Computed values

CuFeSc$_2$ (Fm$\bar{3}$m) | r2SCAN | Sc 3d orbital occupancy per atom 2.0 | occupied Sc 3d band center relative to the Fermi level -1.73 eV | Fe 3d orbital occupancy per atom 7.0 | occupied Fe 3d band center relative to the Fermi level -1.35 eV | Cu 3d orbital occupancy per atom 9.7 | occupied Cu 3d band center relative to the Fermi level -3.52 eV
VTl$_2$Br$_2$Cl$_4$ (C2/m) | r²SCAN+U+rVV10 | C$_{11}$ 26.5 GPa | C$_{12}$ 17.6 GPa | C$_{13}$ 24.4 GPa | C$_{22}$ 29.7 GPa | C$_{23}$ 17.2 GPa | C$_{33}$ 27.3 GPa